DFT-HSE06 run on Ti2V2C3 (titanium vanadium carbide) (space group C2/m), (001) surface plane, 14.8 Å slab finished: spin polarisation near the Fermi level = 45.01 %, largest spin moment on one atom = 1.167 μB